Calculated properties

Compound & Space group & Functional & Remark & Result \\
\hline
HfZr$_2$C$_3$ & #164 & DFT (r2SCAN) & - & cell volume V (Z = 1) 77.28 Å³; volume per atom 12.88 Å³ \\
MgIn2Sb & Cm & WC & - & conventional cell volume (Z = 2) 208.2 Å³ \\
Ni$_3$Ge & #225 & DFT (r2SCAN) & - & conventional cell volume 177.3 Å³; number of atoms in the cell 16 \\
cubic SrSnO3 & Pm-3m & PET-OMAD-S (machine-learned potential) & - & volume of the unit cell (5 atoms) 66.87 Å³ \\
GaAlBi$_2$ & #115 & MACE-MPA-0 (machine-learned potential) & - & unit-cell volume 131.5 Å³; number of formula units Z 1 \\
NiRuP & #129 & DFT (r2SCAN) & - & volume of the conventional unit cell (24 atoms) 307.0 Å³ \\
NiCu$_2$ & #65 & EAM (force field) & - & unit cell volume (12 atoms) 138.3 Å³; volume per atom 11.53 Å³ \\
SiGe5 & P21 & SCAN & - & volume of the unit cell (Z = 2) 245.1 Å³ \\
CsNaS$_2$ & #44 & DFT (r2SCAN) & - & unit-cell volume 302.8 Å³; number of formula units Z 2; volume per atom 37.85 Å³ \\
NiCuAl$_2$ & #119 & rVV10 & - & unit cell volume (Z = 2) 103.2 Å³ \\
SnPbSSe & Cm & DFT-LDA & - & cell volume (16 atoms) 401.9 Å³; volume per atom 25.12 Å³ \\
strontium disilicide & #213 & DFT (r2SCAN) & - & unit cell volume 279.9 Å³; number of formula units Z 4 \\
Ru2PdZn9 & P4/mmm & DFT (r2SCAN) & - & unit cell volume (12 atoms) 162.5 Å³ \\
Ga$_2$AlP$_3$ & #156 & DFT (PBE) & - & volume of the unit cell 125.2 Å³; number of atoms in the cell 6 \\
YHf$_5$Zr$_9$O$_{29}$Cl & #1 & SCAN & - & unit cell volume 565.2 Å³; number of formula units Z 1; volume per atom 12.56 Å³ \\
Mn$_6$Cu$_2$In & #71 & SOGGA11 & not the ground state; doubtful & unit-cell volume 233.8 Å³; number of atoms in the cell 18 \\
MoWO4 & Pc & DFT (PBE) & - & cell volume 123.8 Å³; number of formula units Z 2 \\
HfTa2V3C6 & P4/mmm & PET-MAD-S 1.6 (machine-learned potential) & - & volume of the conventional unit cell 124.8 Å³; number of formula units Z 1 \\
Zr$_4$RuRh$_3$ & #38 & DFT (r2SCAN) & - & unit cell volume 286.5 Å³; number of formula units Z 2; volume per atom 17.91 Å³ \\
YSeO & Cmce & BLYP & - & unit-cell volume (Z = 8) 461.4 Å³; volume per atom 19.23 Å³ \\
Ba(BH$_4$)I & #160 & DFT (r2SCAN) & - & unit cell volume (hexagonal axes) 384.9 Å³; number of formula units Z 3; volume per atom 18.33 Å³ \\
LiAgIn$_2$Se$_4$ & #82 & hybrid DFT (HSE06) & - & volume of the conventional unit cell (16 atoms) 437.2 Å³ \\
PtAgO$_2$ & #10 & DFT (r2SCAN) & - & volume of the conventional unit cell 109.1 Å³; number of atoms in the cell 8; volume per atom 13.63 Å³ \\
LaZnSi & #109 & DFT (r2SCAN) & - & cell volume V 269.6 Å³; number of atoms in the cell 12 \\